First-principles data

Hf3S5Se (space group Cm)
functional: r2SCAN+D3(BJ)
unit cell volume (18 atoms): 409.1 Å³
volume per atom: 22.73 Å³

B2NAs (space group Cmm2)
functional: GFN1-xTB (tight binding)
unit cell volume (Z = 2): 106.6 Å³

BaAg2Si2 (space group I4/mmm)
functional: r2SCAN-L
unit cell volume (10 atoms): 219.6 Å³

TiIn2ZnO6 (space group R3)
functional: DFT-LDA
unit cell volume (hexagonal axes, Z = 3): 337.1 Å³